Simulation summary

r2SCAN meta-GGA run on Ge1 In2 Mg1 N4 (#121) finished: volume of the unit cell = 217.6 Å³, number of atoms in the cell = 16